Compound  Symmetry  Method  Ead of N using RPBE [eV]
(001)-oriented MgTiNi surface  P4/nmm, No. 129  RPBE  -0.91